First-principles data

[LDA] In₂AlP₂As in I-4m2, #119: conduction-band effective mass = 0.08 m0
[LAK] Hf₂ZrSnO₈ in Pm, #6: conduction-band effective mass = 0.49 m0
[r2SCAN+rVV10] K₂Pd₃Te₄ in Fmmm, #69: conduction-band effective mass = 0.43 m0
[GFN1-xTB (tight binding)] B₂NP in P3m1, #156: conduction-band effective mass = 0.74 m0
[r2SCAN+D4] Si₆IBr in P2/m, #10: conduction-band effective mass = 0.37 m0
[WC] MgO (magnesium oxide) in Fm-3m, #225, (111)-plane biaxial strain: -2.4%: conduction-band effective mass = 0.36 m0
[PBE+D3(BJ)] Sb₂SSeTe in R3m, #160 (remark: doubtful): conduction-band effective mass = 0.29 m0
[LDA (VWN)] zinc-blende AlP in F-43m: conduction-band effective mass = 0.32 m0
[LDA] 2H-copper gallium oxide in P6₃/mmc, #194: conduction-band effective mass = 0.50 m0
[PBEsol] calcite calcium carbonate: conduction-band effective mass = 1.75 m0
[GLLB-SC] wurtzite aluminum nitride in P6₃mc, #186: conduction-band effective mass = 0.32 m0
[r²SCAN] LiNbN₂ in P6₃/mmc, #194: conduction-band effective mass = 0.56 m0
[PBE] HfNiGe in F-43m, #216, (001)-plane biaxial strain: -1.2% (remark: doubtful): conduction-band effective mass = 0.65 m0
[PBEsol] SnSiO₄ in I4₁/amd, #141: conduction-band effective mass = 0.27 m0
[LDA] Cd₂BeSe₃ in I-4m2, #119: conduction-band effective mass = 0.11 m0
[PBEsol] Al₂SnO₅ in Cmcm, #63: conduction-band effective mass = 0.38 m0
[PBE] La₂PbSnO₆ in I4/m, #87: conduction-band effective mass = 1.44 m0
[r²SCAN] PbSnI4 in C2/m: conduction-band effective mass = 0.39 m0
[r2SCAN+rVV10] HgMnS2 in P-4m2: conduction-band effective mass = 0.25 m0
[PBE] layered lithium cobalt oxide, at 15 GPa: conduction-band effective mass = 1.63 m0
[r2SCAN, without spin-orbit coupling] CuZn4PS3 in P3m1: conduction-band effective mass = 0.22 m0
[r²SCAN] Sn2TeI2 in R-3m: conduction-band effective mass = 0.29 m0
[GLLB-SC] wurtzite zinc oxide in P6₃mc, #186, (0001) plane strained biaxially by +1.6%, remaining dimensions unchanged: conduction-band effective mass = 0.23 m0 [experimental value: unstrained ZnO (hexagonal, P63mc): electron mass = 0.27 m_e (300 K)]
[PBEsol] In₂AlPAs₂ in I-4m2, #119: conduction-band effective mass = 0.05 m0
[PBEsol] delafossite silver indium oxide in R-3m, #166, (0001) plane strained biaxially by +1%, remaining dimensions unchanged (remark: doubtful: the gap is so narrow that the bands may be inverted): conduction-band effective mass = 0.30 m0
[r²SCAN] stannite Cu₂ZnSiTe₄ in I-42m, #121: conduction-band effective mass = 0.23 m0
[PBEsol] ZnCdTe₂ in P-4m2, #115: conduction-band effective mass = 0.07 m0
[r²SCAN] B1 silver chloride: conduction-band effective mass = 0.29 m0 [experimental value: electron mass = 0.43 m_e (polaron mass, cyclotron resonance)]
[PBEsol+SOC] Li₃As (lithium arsenide) in P6₃/mmc, #194: conduction-band effective mass = 0.28 m0
[WC] Si₂As₂O in Cmc2₁, #36: conduction-band effective mass = 0.38 m0
[PBEsol] ScInN₂ in P4/mmm, #123, at 6 GPa (remark: doubtful): conduction-band effective mass = 0.31 m0
[WC] α-beryllium oxide, at 6 GPa: conduction-band effective mass = 0.56 m0